Computed values

## Zn2Si2Bi3Sb (P1)
DFT-r2SCAN results
cell volume V: 237.3 Å³
number of formula units Z: 1

## MoWSi4 (P2)
DFT-PBEsol results
unit cell volume: 239.1 Å³
number of atoms in the cell: 18

## MoPt2-type Pt2V (Immm)
DFT-HSE06 results
unit cell volume (Z = 2): 85.37 Å³

## kesterite copper zinc silicon selenide
DFT-r2SCAN results
conventional cell volume: 338.1 Å³
number of atoms in the cell: 16

## sulfur trioxide (P2_1/c)
rev-vdW-DF2 results
cell volume V (16 atoms): 209.7 Å³

## double perovskite MgCa2TeO6
DFT-r2SCAN results
unit cell volume (20 atoms): 233.4 Å³
volume per atom: 11.67 Å³

## ruthenium disulfide (Pnnm)
PET-OMat-S+D3(BJ) (machine-learned potential) results
cell volume (6 atoms): 90.14 Å³

## silver hydride (P6_3/mmc)
DFT-r2SCAN results
unit cell volume (Z = 2): 41.57 Å³

## PdYC2 (Amm2)
DFT-PBE results
unit cell volume: 110.7 Å³
number of formula units Z: 2

## NbCoGa5 (P4/mmm)
BEEF-vdW results
volume of the unit cell: 111.8 Å³
number of atoms in the cell: 7
volume per atom: 15.97 Å³

## Cu2Mo (Fd-3m)
DFT-r2SCAN results
cell volume V: 303.0 Å³
number of formula units Z: 8

## GaB4P5 (Cm)
DFT-PBEsol results
cell volume V: 259.5 Å³
number of formula units Z: 2
volume per atom: 12.97 Å³